First-principles data

| Compound | Space group | Theory | Result |
|---|---|---|---|
| Gd2Rh3Al | R-3m | DFT-PBEsol | volume of the conventional unit cell (hexagonal axes) 314.7 Å³; number of formula units Z 3; volume per atom 17.49 Å³ |
| TiCu4As2P2 | R-3m | r2SCAN+rVV10 | volume of the unit cell (hexagonal axes, 54 atoms) 853.2 Å³ |